At the HSE06 hybrid DFT level, D019 Mn₃Ge shows a density of states within about 0.2 eV of the Fermi energy of 0.518 states/eV per atom, a spin polarisation of the electronic states near the Fermi level of -53.07 % and a maximum site-projected spin moment of 4.281 μB. In experiments on it, the ordered moment is 2 μB (hexagonal, for Mn, neutron diffraction).
At the DFT-LDA level, gamma-TiAl in P4/mmm shows a density of states within about 0.2 eV of the Fermi energy of 0.922 states/eV per atom and a Fermi velocity averaged over the Fermi surface of 3.627 10⁵ m/s.
At the HSE06 hybrid DFT level, a (10-10) film of ZrAuIn (about 12 Å thick (on the ordered crystal's own axes), with Ag for the outermost Au) shows a density of states within about 0.2 eV of the Fermi energy of 0.600 states/eV per atom.
At the SOGGA level, Co₂Ni₂GePb in P4mm shows a density of states within about 0.2 eV of the Fermi energy of 1.131 states/eV per atom, a spin polarisation of the electronic states near the Fermi level of -59.72 % and a maximum site-projected spin moment of 0.969 μB.
At the r2SCAN meta-GGA level, Zr₃C₂ in P3̄m1 (+1.5% equibiaxial strain in (112̄0)) shows a density of states within about 0.2 eV of the Fermi energy of 0.509 states/eV per atom, an E_strain of 6.515 meV per atom and a half-trace of the in-plane stress tensor (compression negative) of 4.336 GPa.
At the HSE06 hybrid DFT level, NbTi4Mo in P3m1 shows a density of states within about 0.2 eV of the Fermi energy of 0.933 states/eV per atom.
According to SCAN, NiSi in Pmmn (+3% shear strain between [010] and [100]) has a density of states within about 0.2 eV of the Fermi energy of 0.258 states/eV per atom, a Fermi velocity averaged over the Fermi surface of 6.033 10⁵ m/s, an E_strain of 4.092 meV per atom and a shearing stress (τ) of 3.908 GPa.
According to HISS, Mg₃Rh₃In in R3̄m has a density of states within about 0.2 eV of the Fermi energy of 0.202 states/eV per atom.
At the r2SCAN meta-GGA level, a thin film exposing the (001) face of Y₂NiSi₂ (~9 Å thick, indexed on the ordered crystal's axes, outermost Y replaced by Lu) shows a density of states within about 0.2 eV of the Fermi energy of 0.404 states/eV per atom.
According to r2SCAN meta-GGA, ScWB₂ in Amm2 has a density of states within about 0.2 eV of the Fermi energy of 0.320 states/eV per atom, a Fermi velocity averaged over the Fermi surface of 5.075 10⁵ m/s, an orientationally averaged unscreened plasma frequency of 4.695 eV and a mean ρ0 × λ over crystal directions of 12.91 10⁻¹⁶ Ω m².
According to r2SCAN meta-GGA, PtPd₃Ge₄ in Pm (applied [100]–[010] shear of +3.38%) has a density of states within about 0.2 eV of the Fermi energy of 0.254 states/eV per atom, an E_strain of 4.270 meV per atom and a shearing stress (τ) of 2.490 GPa.
According to DFT (PBEsol), Ir₃PtCu₄ in P4/mmm has a density of states within about 0.2 eV of the Fermi energy of 1.365 states/eV per atom, an isotropic shear modulus μ (Hill approximation) of 78.36 GPa, a polycrystalline Young's modulus (Hill) of 213.1 GPa, an elastic stiffness c11 of 392.9 GPa, an elastic stiffness c12 of 193.8 GPa and an elastic stiffness c13 of 220.7 GPa.
At the v2-sregTM level, Y₃Pt₂AuIn₃ in P6̄2m shows a density of states within about 0.2 eV of the Fermi energy of 0.517 states/eV per atom.
According to r2SCAN meta-GGA, Hf₂CAs in P6₃/mmc (in the Hf₂CSb lattice) has a density of states within about 0.2 eV of the Fermi energy of 0.571 states/eV per atom, an isotropic shear modulus μ (Hill approximation) of 55.65 GPa, a polycrystalline Young's modulus (Hill) of 142.1 GPa, an elastic stiffness c11 of 180.2 GPa, an elastic stiffness c12 of 88.44 GPa and an elastic stiffness c13 of 72.21 GPa.
According to r2SCAN+SOC, AgHgF₃ in Pm3̄m has a density of states within about 0.2 eV of the Fermi energy of 0.142 states/eV per atom.
According to DFT-LDA, Nb2CoSb in P21/m has a density of states within about 0.2 eV of the Fermi energy of 1.016 states/eV per atom, a spin polarisation of the electronic states near the Fermi level of -4.11 % and a maximum site-projected spin moment of 0.452 μB.